r²SCAN predicts that Ba$_2$LaMg (#99) has a magnetic moment per atom of 0.18 μB per atom.
r²SCAN predicts that HfRuSn (P-62m) has an occupation n_5p per Sn atom of 2.8 and a centroid of the occupied Sn 5p PDOS (E$_F$ = 0) of -3.57 eV.